{"formula": "Zn2(NH3)Se2", "sg": "Pmn21", "case": "As on Se's site", "xc": "the study of a defect in HSE06 (with r2SCAN+rVV10's lattice and size correction)", "defect's donor level by HSE06, below the conduction-band bottom [eV]": 2.25, "defect's acceptor level by HSE06, above the valence-band top [eV]": 0.84, "defect's deepest level by HSE06, from the nearer band edge [eV]": 0.84}
{"formula": "monoclinic SiTeS", "sg": "P2₁/c", "case": "Al substituting for Si", "xc": "the study of a defect in HSE06 (in r2SCAN+rVV10's lattice)", "defect's donor level by HSE06, below the conduction-band bottom [eV]": 2.20, "defect's acceptor level by HSE06, above the valence-band top [eV]": 0.70, "defect's deepest level by HSE06, from the nearer band edge [eV]": 0.70}